DFT results

Cs2RuBr6 (#139) by r2SCAN+rVV10 => electron effective mass in the ab plane 19 mₑ, electron effective mass along c 15 mₑ